Computed values

Sb2O3 in Pccn, interstitial H, in the growth that favours it most by r2SCAN with HSE06 band edges -> defect formation energy ΔHD,q (q = +1, EF = EV) -0.81 eV, defect formation energy ΔHD,q (q = -1, EF = EV) 3.65 eV
Rb5NpO5 in C2/m by r2SCAN+rVV10 -> distance to the convex hull 0.0 meV/atom, cohesive energy 4.24 eV/atom, mass per unit volume 4.16 g/cc, SOC-corrected formation energy -2.143 eV/atom